Q: What does r2SCAN give for Ag alloyed with Br (T = 650 K)?
A: The Gibbs energy of GB segregation is -0.498 eV, the ΔE_seg (deepest site) is -0.695 eV and the lattice volume expansion per solute atom is 10.691 Å3.

Q: What does r2SCAN give for Ni alloyed with Fe (T = 600 K)?
A: The Gibbs energy of GB segregation is -0.107 eV, the ΔE_seg (deepest site) is -0.100 eV and the lattice volume expansion per solute atom is 1.21 Å3.

Q: What does r2SCAN give for Cu alloyed with Ba (T = 400 K)?
A: The Gibbs energy of GB segregation is -2.30 eV, the ΔE_seg (deepest site) is -2.83 eV and the lattice volume expansion per solute atom is 25.4 Å3.